Task: estimate the r²SCAN+rVV10 result for TaN (100) [Fm-3m] on NbO (100) [Pm-3m].
Answer: separation work 4.12 J m⁻², minimum interfacial distance 2.28 Å and contact potential difference V_CPD 0.616 eV